{"formula": "D1a Ni4W", "xc": "DFT-r2SCAN", "degree of current spin polarization (negative when minority-spin dominated) [%]": 0.0, "smallest principal plasma frequency [eV]": 2.86, "max. eigenvalue of the ωp tensor [eV]": 3.93, "resistivity–mean free path product [10⁻¹⁶ Ω m²]": 12.3, "ρ0λ along the optimal transport axis [10⁻¹⁶ Ω m²]": 8.8, "resistivity × electron MFP, worst axis [10⁻¹⁶ Ω m²]": 15.3}
{"formula": "HfTiN2", "sg": "P4/mmm", "case": "1 + 1 superlattice", "xc": "DFT-r2SCAN", "volume per atom [Å3/atom]": 10.7}
{"formula": "CsCl-type MgY", "xc": "DFT-PBEsol", "C44 [GPa]": 40.34, "Poisson's ratio νH in the Hill approximation": 0.288, "expt.": "C44 = 39 GPa"}
{"formula": "MoSeTe", "case": "sheet, two layers, turned 180°, Te over Mo", "xc": "PBE+D3(BJ)", "binding energy per unit area between the two layers [J/m^2]": 0.573}
{"formula": "BLiMg", "sg": "P6_3/mmc, No. 194", "xc": "DFT-r2SCAN", "shear modulus μ [GPa]": 36, "Young's modulus of elasticity [GPa]": 85}
{"formula": "NbSiBr7Cl", "sg": "C2/m", "xc": "DFT-HSE06", "calculated min. direct gap [eV]": 2.03}
{"formula": "Mg3Sn", "sg": "I4/mmm, No. 139", "xc": "DFT-PBE", "volume per atom [Å3/atom]": 22.9}
{"formula": "LiNaS", "sg": "P4/nmm, No. 129", "xc": "r²SCAN+rVV10", "crystal density [g cm⁻³]": 1.99, "formation energy with respect to competing phases [meV/atom]": -16, "E_coh [eV/atom]": 3.35}
{"formula": "Be2MnO3", "sg": "Imm2", "xc": "DFT-r2SCAN", "magnetic moment per atom [μB/atom]": 0.00}
{"formula": "CeOTe", "sg": "P3m1, No. 156", "case": "under biaxial strain of -1.6% in the (11-20) plane", "xc": "DFT (LDA)", "maximum local spin moment [Bohr magnetons]": 0.113}
{"formula": "AlO6Pb2Ta", "sg": "P4/mmm, No. 123", "case": "under biaxial strain of -1% in the (001) plane", "xc": "DFT-PBE", "wavenumber of the lowest-lying optical phonon at the Brillouin zone centre (negative if imaginary) [cm^-1]": 34.06, "mean clamped-ion dielectric constant": 6.575, "n_avg (long-wavelength limit, mean over directions)": 2.564}
{"formula": "GaN3Sc2", "sg": "Immm, No. 71", "xc": "DFT-PBEsol", "Hill shear modulus [GPa]": 128.6, "VRH Young's modulus [GPa]": 321.2, "Poisson's ratio νH in the Hill approximation": 0.249, "polycrystalline longitudinal elastic wave velocity vl [km s⁻¹]": 8.563, "S-wave velocity of the polycrystalline material [km s⁻¹]": 4.950}